Computed values

We ran r2SCAN on Cr<sub>3</sub>GaS<sub>6</sub> (R3) and found that its volume of the conventional unit cell (hexagonal axes, 30 atoms) is 520.8 Å³. When HfCuLi<sub>2</sub>O<sub>4</sub> (Imm2) is calculated with r2SCAN, the cell volume is 156.0 Å³ and the number of atoms in the cell is 16. When ZnBiO<sub>3</sub> (R3) is calculated with r2SCAN+rVV10, the cell volume (hexagonal axes, Z = 6) is 375.6 Å³ and the volume per atom is 12.52 Å³. When C<sub>10</sub>H<sub>14</sub>N<sub>8</sub>O<sub>4</sub>S<sub>2</sub> (P2<sub>1</sub>/c) is calculated with r2SCAN+rVV10, the cell volume V is 731.9 Å³ and the number of formula units Z is 2. We ran r2SCAN on FeTaP (Pnma) and found that its unit cell volume (12 atoms) is 149.2 Å³. We ran PBE on NiCuRu<sub>2</sub> (Pmmm) and found that its unit cell volume (4 atoms) is 50.83 Å³. When NbTiSe<sub>4</sub> (Cm) is calculated with r2SCAN+rVV10, the conventional cell volume (Z = 2) is 267.8 Å³. When Co<sub>4</sub>ZrHfSi<sub>2</sub> (P-6m2) is calculated with r2SCAN, the unit cell volume is 109.5 Å³, the number of formula units Z is 1 and the volume per atom is 13.69 Å³. When Ga<sub>2</sub>ZnHf (P4/mmm) is calculated with r2SCAN, the volume of the conventional unit cell is 64.68 Å³ and the number of atoms in the cell is 4. We ran PBEsol on AuCu3O2 (R-3m) and found that its cell volume V (hexagonal axes, 18 atoms) is 244.8 Å³. We ran PBE on PbSi2C3 (P3m1) and found that its conventional cell volume (6 atoms) is 78.08 Å³. When Au<sub>2</sub>Pt (P-3m1) is calculated with PET-OMat-S (machine-learned potential), the conventional cell volume (3 atoms) is 51.05 Å³ and the volume per atom is 17.02 Å³. When Al<sub>2</sub>W<sub>3</sub>Si<sub>4</sub> (C2) is calculated with r2SCAN, the unit cell volume is 250.0 Å³ and the number of atoms in the cell is 18. When double perovskite ReLuBa<sub>2</sub>O<sub>6</sub> is calculated with r2SCAN, the cell volume (40 atoms) is 573.6 Å³. We ran PET-OMat-S (machine-learned potential) on AlGa<sub>2</sub>InAs<sub>4</sub> (I-42m) and found that its unit cell volume is 401.6 Å³ and its number of formula units Z is 2. We ran GFN1-xTB (tight binding) on Ti<sub>2</sub>CN (Pmm2) and found that its volume of the unit cell is 114.4 Å³ and its number of formula units Z is 3. When RhIr<sub>2</sub>Ta<sub>3</sub>Zr<sub>6</sub> (Cmmm) is calculated with PET-OMAD-S (machine-learned potential), the unit-cell volume (Z = 2) is 441.9 Å³. We ran MACE-MPA-0 (machine-learned potential) on AlGaPt<sub>2</sub>Sr (I-4m2) and found that its unit-cell volume (Z = 2) is 203.7 Å³. When Cd5S2Se2Te (I-4m2) is calculated with PET-MAD-S 1.6 (machine-learned potential), the cell volume V is 571.1 Å³ and the number of formula units Z is 2. When 2H-WTe<sub>2</sub> (P6<sub>3</sub>/mmc) is calculated with r2SCAN+rVV10, the volume of the unit cell is 155.0 Å³ and the number of formula units Z is 2. We ran r2SCAN on SnNb<sub>3</sub>S<sub>6</sub> (P6<sub>3</sub>22) and found that its volume of the unit cell (Z = 2) is 425.3 Å³. We ran PBEsol on SnInLi (P6<sub>3</sub>/mmc) and found that its volume of the conventional unit cell (6 atoms) is 138.3 Å³ and its volume per atom is 23.05 Å³. When PbSiO<sub>4</sub> (P2/c) is calculated with r2SCAN, the unit-cell volume (Z = 2) is 126.0 Å³. We ran r2SCAN on Np<sub>2</sub>RhLi<sub>3</sub>Se<sub>6</sub> (C2/m) and found that its cell volume (Z = 2) is 538.8 Å³ and its volume per atom is 22.45 Å³.